Calculated properties

formula  symmetry  system  theory  remark  result
zinc-blende GeSi  F-43m  iridium dopant on a germanium site  r²SCAN with HSE06 band edges  -  (+1/0) charge transition level above the VBM 0.27 eV; (+1/0) charge transition level below the CBM 0.83 eV
SnGa4O7  Pmn2_1  indium dopant on a tin site  HSE06  -  (+1/0) charge transition level above the VBM 1.16 eV; (+1/0) charge transition level below the CBM 2.74 eV; (0/-1) charge transition level above the VBM 2.18 eV; (0/-1) charge transition level below the CBM 1.72 eV
BaSrMgSi2O7  P21  Li on Sr's site  DD-RSH-CAM  further charges may be stable  (0/-1) charge transition level above the VBM 2.75 eV; (0/-1) charge transition level below the CBM 5.87 eV
CdMgTe2  Cm  cobalt dopant on a magnesium site, at (0.25, 0, 0.75), Wyckoff 2a  r²SCAN+rVV10 with HSE06 band edges  -  (0/-1) charge transition level above the VBM 1.82 eV; (0/-1) charge transition level below the CBM 0.57 eV
zinc-blende ZnS  F-43m  sulfur on the zinc site  DD-RSH-CAM  -  (+2/+1) charge transition level above the VBM 0.66 eV; (+2/+1) charge transition level below the CBM 3.42 eV; (+1/0) charge transition level above the VBM 1.12 eV; (+1/0) charge transition level below the CBM 2.96 eV; (0/-1) charge transition level above the VBM 2.54 eV; (0/-1) charge transition level below the CBM 1.55 eV
karrooite (Ti2MgO5)  Cmcm  hydrogen interstitial  DD-RSH-CAM  further charges may be stable  (+1/0) charge transition level above the VBM 4.21 eV
CdRbCl3  Pnma  barium dopant on a rubidium site  r²SCAN+rVV10 with HSE06 band edges  further charges may be stable  (+1/0) charge transition level above the VBM 4.14 eV; (+1/0) charge transition level below the CBM 0.98 eV
m-HfO2  -  lanthanum dopant on a hafnium site next to the copper interstitial  PBE0  -  (+2/+1) charge transition level above the VBM 1.30 eV; (+1/0) charge transition level above the VBM 2.99 eV; (0/-2) charge transition level above the VBM 5.40 eV
HgP2  P4_32_12  selenium dopant on a phosphorus site, 8b site (0.02, 0.02, 0.63)  r²SCAN with HSE06 band edges  -  (+1/-1) charge transition level above the VBM 1.36 eV; (+1/-1) charge transition level below the CBM 0.46 eV
ZrHfO4  Pc  lanthanum dopant on a zirconium site next to a nitrogen dopant on an oxygen site, ordered arrangement of the alloy atoms  PBE0  La_Zr–N_O(+4) has rearranged away from the named sites; La_Zr–N_O(+4) may not be converged  (+4/+2) charge transition level above the VBM 1.67 eV
BaZr(BO3)2  R-3  interstitial O  HSE06  -  (+1/0) charge transition level above the VBM 0.36 eV; (+1/0) charge transition level below the CBM 5.69 eV; (0/-2) charge transition level above the VBM 2.22 eV; (0/-2) charge transition level below the CBM 3.83 eV
Al2Cu2Te3Se  C2  fluorine dopant on a selenium site  r²SCAN+rVV10 with HSE06 band edges  -  (+1/-1) charge transition level above the VBM 1.23 eV; (+1/-1) charge transition level below the CBM 0.82 eV
CaWO4  I41/a  N on O's site  HSE06  -  (+3/+2) charge transition level above the VBM 0.93 eV; (+3/+2) charge transition level below the CBM 4.76 eV; (+2/+1) charge transition level above the VBM 1.58 eV; (+2/+1) charge transition level below the CBM 4.10 eV; (+1/0) charge transition level above the VBM 2.04 eV; (+1/0) charge transition level below the CBM 3.65 eV
Ba2SrWO6  R-3  W on Sr's site  HSE06  -  (+5/+4) charge transition level above the VBM 0.19 eV; (+5/+4) charge transition level below the CBM 4.25 eV
alpha-BeI2  Ibam  hydrogen interstitial  HSE06  -  (+1/-1) charge transition level above the VBM 1.67 eV; (+1/-1) charge transition level below the CBM 3.11 eV
Sr2Sc2B4O11  P-1  lithium dopant on a strontium site  r²SCAN with HSE06 band edges  further charges may be stable  (0/-1) charge transition level above the VBM 1.57 eV; (0/-1) charge transition level below the CBM 4.89 eV